Simulation summary

Q: What does r²SCAN give for CdPb4S4Se (space group #160)?
A: The unit-cell volume (hexagonal axes) is 775.6 Å³ and the number of atoms in the cell is 30.